| formula | space group | case | theory | result |
|---|---|---|---|---|
| Al2PSb | Pmc21 | uniaxially strained by +2.4% along [001], zero transverse strain | LDA | ΔE vs. the undeformed cell 5.980 meV atom⁻¹; uniaxial stress (+ tensile, − compressive) 3.288 GPa |
| Ag5BrI4 | I4/mmm | +2% equibiaxial strain in (110), other strain components zero | GFN1-xTB (tight binding) | ΔE vs. the undeformed cell 8.895 meV atom⁻¹; mean biaxial stress (tension positive) 2.370 GPa |
| Nb16CuPt | Cmmm | (010)-plane biaxial strain: +2.4% | GFN1-xTB (tight binding) | ΔE vs. the undeformed cell 10.62 meV atom⁻¹; mean biaxial stress (tension positive) 3.261 GPa |
| GeSi3 | P-4m2 | under uniaxial strain of +2.4% in the [100] direction | PET-MAD-S 1.6 (machine-learned potential) | ΔE vs. the undeformed cell 4.493 meV atom⁻¹; uniaxial stress (+ tensile, − compressive) 2.968 GPa |
| PbGeSi4N8 | I-4 | +4.5% shear strain between [100] and [001] | MACE-MPA-0 (machine-learned potential) | ΔE vs. the undeformed cell 8.053 meV atom⁻¹; tangential stress 5.071 GPa |
| AlPbO3 | P-31m | +1% uniaxial strain along [11-20] | PET-OMat-S (machine-learned potential) | ΔE vs. the undeformed cell 0.755 meV atom⁻¹; uniaxial stress (+ tensile, − compressive) 1.565 GPa |
| Mg2HfO4 | C2/m | (100)-plane biaxial strain: -0.75% | PBEsol | ΔE vs. the undeformed cell 1.142 meV atom⁻¹; mean biaxial stress (tension positive) -1.922 GPa |